TaO2Br [#123] / DD-RSH-CAM with spin-orbit coupling / offset of the lowest direct gap above the band gap calculated with DD-RSH-CAM: 0.00 eV
C16H24CoKO10 [R3] / r²SCAN+rVV10 / electron DOS effective mass: 26 m_e / 300 K effective density of conduction-band states N_C: 3.3e+21 cm⁻³ / splitting between the lowest and second-lowest conduction bands: 0.00 eV / m_dh*: 43 m_e / effective density of states for holes at T = 300 K: 7.2e+21 cm⁻³ / energy separation between the two highest valence bands: 0.00 eV
Cu2MgSnSe4 [#82], (0 0 1)-oriented surface, Sn (out of CuSn) termination above 2 Se, from the bulk band edges / r2SCAN / surface IP: 5.09 eV
Mg5PdGa4 [#123] / r2SCAN / electronic density of states at the Fermi level N(E_F): 0.31 per eV per atom